According to r2SCAN on a learned potential's paths, Ag vacancy hopping in AgCu2PS4 [Pmn21, orthorhombic] (ion charge: 1, path: the easiest) has an energy barrier E_mig for migration confined to the ion's own sites of 1.04 eV.
According to HSE06 on a learned potential's paths, Y vacancy hopping in YAl7N8 [Cm, monoclinic] (ion charge: 3, path: the easiest) has an energy barrier E_mig for migration confined to the ion's own sites of 4.18 eV.